r²SCAN+rVV10 predicts that a (100) slab of Mg2(CH2O2N)(BO3) (P2_1) has a γ_surf of 0.43 J m-2.